DFT results

Compound, Symmetry, Method, g(EF) [per eV per atom]
Y3Cu2Au, P-3m1, r2SCAN, 0.50